Simulation summary

ordered Zr0.5Ti0.5SSe (space group P2/m), 2D sheet, 1-layer-thick film / rev-vdW-DF2 / heat of formation: -1.34 eV/atom